Simulation summary

We ran r2SCAN with HSE06 band edges on the Si_B defect in monoclinic Ba2Ca(BO3)2 [C2/m] and found that its unpaired electrons (charge +1) is 0.00, its unpaired electrons (charge 0) is 1 and its unpaired electrons (charge -1) is 0.00.

When the Nb_W defect in barium tungsten oxide-II (4e Wyckoff site, (x, y, z) = (0.01, 0.16, 0.42)) is calculated with r2SCAN with HSE06 band edges (remark: further charges may be stable), the unpaired electrons (charge +2) is 1, the unpaired electrons (charge +1) is 0.00 and the unpaired electrons (charge -1) is 0.00.

We ran r2SCAN with HSE06 band edges on the Al_Y defect in trigonal YAlTeO6 [P-31c] (remark: further charges may be stable) and found that its unpaired electrons (charge +1) is 1 and its unpaired electrons (charge 0) is 0.00.

We ran r2SCAN with HSE06 band edges on the N_i defect in alpha-strontium carbodiimide [Pnma] and found that its unpaired electrons (charge +1) is 0.00, its unpaired electrons (charge 0) is 1, its unpaired electrons (charge -1) is 0.00, its unpaired electrons (charge -2) is 1 and its unpaired electrons (charge -3) is 0.00.

When interstitial Ca in Ca4Al6O13 [I-43m] is calculated with r2SCAN with HSE06 band edges (remark: further charges may be stable), the unpaired electrons (charge +2) is 0.00 and the unpaired electrons (charge +1) is 1.

We ran r2SCAN with HSE06 band edges on the Va_Al defect in monoclinic BaAlNbO5 [C2/c] and found that its unpaired electrons (charge +3) is 0.00, its unpaired electrons (charge +2) is 1, its unpaired electrons (charge +1) is 0.00 and its unpaired electrons (charge -3) is 0.00.

We ran r2SCAN+rVV10 with HSE06 band edges on the Va_S defect in orthorhombic Ag2GeTe2S [Cmc21] (remark: further charges may be stable) and found that its unpaired electrons (charge -1) is 1 and its unpaired electrons (charge -2) is 0.00.

We ran r2SCAN with HSE06 band edges on the F_O defect in orthorhombic Ca5Ga6O14 [Cmc21] (on the 8b lattice site at 0.16, 0.15, 0.91) and found that its unpaired electrons (charge +1) is 0.00, its unpaired electrons (charge 0) is 1 and its unpaired electrons (charge -1) is 0.00.